Computed values

niobium vanadium oxide Nb$_{3}$V$_{3}$O$_{8}$ (P2/m), double counting: following, bands: r2scan, kelvin: 600, wavelength: 633
functional: r²SCAN+DMFT at 600 K with no U on the anions, paramagnetic, at long wavelengths
long-wave refractive index by DMFT: 3.21